[r²SCAN+rVV10] Cs2Ca2NpS6 (space group C2/m), Np-237 Mossbauer data: δ(Np) relative to NpAl2 = -35 mm/s
[r2SCAN] RbNp2F8 (space group C2/m), 237Np Mössbauer spectrum: δ(Np) relative to NpAl2 = 15 mm/s